We ran r²SCAN+rVV10 on the InGaAs₂(001) [P4̄m2] [zincblende (100)]/indium arsenide (100) [F4̄3m] heterojunction, lattice match 4 (remark: not checked against measurements) and found that its hole barrier from InGaAs₂ into InAs is 0.11 eV and its electron barrier from InAs into InGaAs₂ is 0.31 eV.

We ran r2SCAN meta-GGA on AgPt₃B (space group No. 187) and found that its formation energy from the elements is -0.2 eV atom⁻¹.

We ran r²SCAN+rVV10 with HSE06 band edges on substitutional Al on the Mg site (Al_Mg) in HgMg₃Te₄ (space group No. 215) (growth conditions giving the lowest defect formation energy) and found that its defect formation energy E^f for a mid-gap Fermi level is 0.02 eV.

When PbSi₃Ge₄ (space group No. 160) ((0001) biaxial strain, ε = -0.75%) is calculated with DFT (PBEsol), the lowest optical phonon frequency at Γ (imaginary shown as negative) is 30.36 cm⁻¹.

When free carriers (electrons) in luzonite-type Ga₃InAs₄ is calculated with r²SCAN + spin-orbit coupling (remark: The undoped crystal's own electrons and holes change the coefficient by 10 μV/K or more up to 10¹⁸ per cm³ at 900 K, and the second set's often at heavier doping and lower temperature too. Those values hang on the gap, and on giving electrons and holes the same relaxation time. r2SCAN usually makes a gap too narrow. HSE06 gives these bands a gap of 0.89 eV), the maximum PF/τ at 300 K is 0.82 ×10¹⁰ W/(m K² s), the maximum PF/τ at 600 K is 5.5 ×10¹⁰ W/(m K² s) and the maximum PF/τ at 900 K is 16 ×10¹⁰ W/(m K² s).

When a substitutional As dopant neighboring a substitutional P dopant (As_Ge–P_Ge) in Ge is calculated with HSE06 hybrid DFT (remark: shallow levels aren't counted), the highest stable charge state is 2 e and the lowest stable charge state is 0 e.

When Ni₆VTi (space group No. 187) is calculated with r2SCAN meta-GGA, the mean interband ε″ (800–2500 nm) is 47.

We ran HSE06 hybrid DFT on BPH₆ (space group No. 31) and found that its theoretical electronic band gap is 7.3 eV.

We ran r2SCAN meta-GGA on CuScSb (space group No. 156) (elements: metals) (remark: another defect is cheaper) and found that its formation energy of the most stable exchange antisite pair is 1.81 eV.

When BiSnSr₂P (space group No. 11) is calculated with r²SCAN and r²SCAN+rVV10, the total (electronic + ionic) dielectric constant is 16.

When ζ-V₂O₅ (evaluated at temperature T = 600 K) is calculated with r2SCAN meta-GGA, the median mean free path (MFP) of heat-conducting phonons is 9.6 nm, the median group velocity of heat-carrying phonons is 3.1 km/s and the median phonon lifetime (heat-carrying modes) is 2.7 ps.

When W₂BiNaO₈ (space group No. 12) is calculated with DFT (PBEsol), the average volume per atom is 13 Å³/atom.

We ran r2SCAN meta-GGA on Ga₃Pt₄NiLa₂ (space group No. 115) and found that its Re(ε) at 633 nm is -7.7 and its dielectric loss factor ε″ at 633 nm wavelength is 15.

We ran PBE0 on substitutional Si on the Hf site neighboring an O vacancy defect (Si_Hf–Vac_O) in polar orthorhombic HfO₂ (space group No. 29) and found that its binding energy of the complex (Si_Hf[2-] + Vac_O[2-] ⇌ (Si_Hf-Vac_O)[4-], energy cost of separating the pair) is 1.34 eV.

When substitutional Te on the P site (Te_P) (site 3 of 4) in Ni₃Hf₄P₈ (space group No. 115) (with 6.25% tellurium) is calculated with r2SCAN meta-GGA, the D(E) averaged from about 0.4 eV below to about 0.4 eV above E_F is 0.415 states/eV per atom.

We ran r2SCAN meta-GGA on AlNi₉Y₂ (space group No. 65) and found that its V_zz(Y) is 7.37 ×10²¹ V/m², its EFG asymmetry parameter η at the Y site is 0.08, its V_zz(Al) is 3.07 ×10²¹ V/m², its EFG asymmetry parameter η at the Al site is 0.69, its Al quadrupolar coupling constant C_Q (absolute value) is 10.9 MHz and its position of the highest-frequency peak in the aluminum NQR spectrum is 3.03 MHz.

We ran HSE06 hybrid DFT on substitutional Si on the Ga site (Si_Ga) in Ga₂InN₃ (space group No. 36) (remark: further charges may be stable) and found that its E(1+/0) - E_VBM is 2.15 eV and its E_CBM - E(1+/0) is 0.02 eV.

We ran r2SCAN meta-GGA on AgCuSr₃ (space group No. 12) and found that its stiffness coefficient c44 is 11.9 GPa, its stiffness coefficient c55 is 10.2 GPa, its stiffness coefficient c66 is 8.5 GPa, its stiffness coefficient c15 is 6.7 GPa, its stiffness coefficient c25 is -0.5 GPa and its stiffness coefficient c35 is 5.0 GPa.

We ran r2SCAN meta-GGA on Sc₂S₃ (space group No. 12) (-2.25% uniaxial strain parallel to [010]) and found that its lattice parameter a is 13.88 angstrom, its cell parameter along the b axis is 3.636 angstrom, its c-axis lattice parameter is 8.664 angstrom, its mass per unit volume is 2.928 g cm⁻³, its average nearest-neighbor distance is 2.509 angstrom and its shortest Sc–neighbor distance in the first coordination shell is 2.446 angstrom. Measurements on unstrained Sc2S3 (orthorhombic, Fddd) find a density of 2.91 g/cm³ (298 K).

We ran DFT (PBEsol) on Cu₄IrHf (space group No. 216) and found that its incompressibility is 205 GPa.

When SrSbF (space group No. 11) is calculated with r²SCAN+rVV10, the imaginary part of the interband dielectric function at 3 eV is 2.6 and the imaginary part of the interband dielectric function at 5 eV is 5.4.

When cubic Y2O3 (space group Ia-3) is calculated with r²SCAN, quasi-harmonic to first order, the direction-averaged linear expansion coefficient α_L(300 K) computed with the r2SCAN functional is 6.5 ppm/°C, the mean linear CTE (300–1000 K, r2SCAN) is 7.7 ppm/°C, the average Grüneisen parameter at 300 K (r2SCAN) is 1.27 and the r2SCAN thermal pressure coefficient at 300 K is 2.85 MPa/K. In experiments on it, the linear thermal expansion coefficient is 8.1 10⁻⁶/K (C-type rare earth, 298 to 933 K, approximate common value for several sesquioxides) and the Grüneisen parameter is 1.09 (bcc, high-temperature value, thermal expansion).

We ran r²SCAN+rVV10 on Sr5Sn2Bi6 (space group Pbam) and found that its average Bader volume of Sr is 21.6 Å3, its average Bader volume of Sn is 32.3 Å3 and its average Bader volume of Bi is 49.4 Å3.

When Ag2CdSnTe2Se2 (space group P1) is calculated with HSE06 hybrid DFT, the theoretical electronic band gap is 0.8 eV.

When AlSc₂Ge₂ (space group No. 71) is calculated with r2SCAN meta-GGA, the number of electrons in occupied 4p states per Ge atom is 3.1 and the E_F-referenced center of mass of the occupied Ge 4p partial DOS is -3.20 eV.

When Ga₅NiLa (space group No. 123) is calculated with r2SCAN meta-GGA, the lowest optical phonon frequency at Γ (imaginary shown as negative) is 12.87 cm⁻¹.

We ran r2SCAN meta-GGA on MoO₃ (space group No. 191) (remark: has imaginary modes) and found that its clamped-ion dielectric permittivity ε(∞) is 9.63, its optical refractive index is 3.10, its birefringence is 0.267, its reflectance in the transparent region below the gap is 0.263, its electronic polarizability is 10.5 Å³ per formula unit and its highest polar LO phonon frequency is 857 cm⁻¹. Experimentally, MoO3 (Pnma) has an electronic permittivity of 5.7 and a refractive index of 2.3.

When Cs₂GeCl₅Br (space group No. 107) (+0.8% uniaxial strain parallel to [110]) is calculated with PBEsol+D3, the theoretical electronic band gap is 1.3 eV.

We ran HSE06 hybrid DFT on Cd4S3Te (space group Pm) and found that its theoretical electronic band gap is 1.2 eV.

When Pb₂As₃O₆Br (space group No. 11) is calculated with HSE06 hybrid DFT, the theoretical electronic band gap is 4.4 eV.

We ran r²SCAN+rVV10 with HSE06 band edges on a H interstitial defect (Hᵢ) in AlAuSe₂ (space group No. 72) (growth conditions giving the lowest defect formation energy) (remark: further charges may be stable) and found that its formation energy in the +1 charge state with the Fermi level at the valence band maximum is 0.94 eV, its formation energy in the 0 charge state with the Fermi level at the valence band maximum is 1.85 eV and its formation energy in the -1 charge state with the Fermi level at the valence band maximum is 2.76 eV.

We ran r²SCAN + spin-orbit coupling on hole transport in rutile GeO₂ (space group No. 136) and found that its thermoelectric power at 600 K and a carrier density of 1e+18 cm⁻³ is 627 uV/K, its thermoelectric power at 600 K and a carrier density of 1e+19 cm⁻³ is 429 uV/K, its thermoelectric power at 600 K and a carrier density of 1e+20 cm⁻³ is 238 uV/K and its thermoelectric power at 600 K and a carrier density of 1e+21 cm⁻³ is 89 uV/K.